Task: estimate the r2SCAN+rVV10 result for I₃KY [P6₃22].
Answer: minimum ħω_p over polarizations 0.62 eV and α_sol (flat surface) 80 %

Q: What does r2SCAN give for Ni₃S₈ [R-3] (wavelength: 633, thickness: 200)?
A: The minimum ħω_p over polarizations is 2.62 eV, the second-highest principal plasma energy divided by the highest is 0.98, the optical reflectance for 633 nm light is 37 %, the Q_LSP (−ε′/ε″) at 633 nm is 0.00, the CIELAB L* is 65 and the a* is 2.

Q: What does r2SCAN+rVV10 give for Y2ThSbO4 [P4/mmm]?
A: The minimum ħω_p over polarizations is 0.07 eV, the α_sol (flat surface) is 55 %, the Q_LSP (−ε′/ε″) at 633 nm is 0.00 and the optical reflectance for 633 nm light is 37 %.

Q: What does PBEsol give for GePd [Pm-3m] (wavelength: 800, thickness: 10)?
A: The minimum ħω_p over polarizations is 7.85 eV, the optical reflectance for 800 nm light is 88 %, the Q_LSP (−ε′/ε″) at 800 nm is 2.22, the CIELAB L* is 87, the a* is -3 and the b* value is 33.

Q: What does r2SCAN+rVV10 give for BiK [P4/mmm]?
A: The minimum ħω_p over polarizations is 1.88 eV, the α_sol (flat surface) is 30 %, the Q_LSP (−ε′/ε″) at 555 nm is 6.68, the optical reflectance for 555 nm light is 70 % and the reflectance contrast between polarisations at 555 nm is 75 points.

Task: estimate the r2SCAN+rVV10 result for ZrICl [P3m1].
Answer: minimum ħω_p over polarizations 0.83 eV, α_sol (flat surface) 53 %, Q_LSP (−ε′/ε″) at 633 nm 0.27, optical reflectance for 633 nm light 50 %, luminous transmittance in daylight (10 nm film) 80 % and reflectance contrast between polarisations at 633 nm 45 points

Task: estimate the r2SCAN result for AlCaGe [P-6m2].
Answer: minimum ħω_p over polarizations 3.70 eV, α_sol (flat surface) 55 %, Q_LSP (−ε′/ε″) at 250 nm 0.70, optical reflectance for 250 nm light 57 %, luminous transmittance in daylight (10 nm film) 42 % and reflectance contrast between polarisations at 250 nm 15 points

Q: What does r2SCAN give for Hf₄SiZn [P4/mcc] (wavelength: 1064, thickness: 10)?
A: The minimum ħω_p over polarizations is 2.70 eV, the second-highest principal plasma energy divided by the highest is 0.61, the optical reflectance for 1064 nm light is 61 %, the Q_LSP (−ε′/ε″) at 1064 nm is 0.09, the CIELAB L* is 78 and the a* is 0.00.

Task: estimate the r2SCAN+rVV10 result for CaHSi [Cmcm].
Answer: minimum ħω_p over polarizations 3.40 eV, α_sol (flat surface) 61 %, Q_LSP (−ε′/ε″) at 633 nm 0.00 and optical reflectance for 633 nm light 13 %

Task: estimate the r2SCAN+rVV10 result for C₁₃P₂Sr₄ [P-3].
Answer: minimum ħω_p over polarizations 0.42 eV, α_sol (flat surface) 62 %, Q_LSP (−ε′/ε″) at 633 nm 0.00, optical reflectance for 633 nm light 13 %, luminous transmittance in daylight (10 nm film) 83 % and reflectance contrast between polarisations at 633 nm 6 points

Q: What does r2SCAN give for BaCu₂Li₂Si₂ [R-3m] (wavelength: 633, thickness: 10)?
A: The minimum ħω_p over polarizations is 2.38 eV, the second-highest principal plasma energy divided by the highest is 1, the spectral width of the transparent region above the lowest plasmon frequency is 0.00 eV, the optical reflectance for 633 nm light is 66 %, the Q_LSP (−ε′/ε″) at 633 nm is 0.87 and the CIELAB L* is 79.

Task: estimate the r2SCAN+rVV10 result for 4Hb-S₂Ta [P6₃/mmc] (wavelength: 633, thickness: 10).
Answer: minimum ħω_p over polarizations 0.96 eV, second-highest principal plasma energy divided by the highest 1, optical reflectance for 633 nm light 29 %, Q_LSP (−ε′/ε″) at 633 nm 0.00, CIELAB L* 55 and a* 4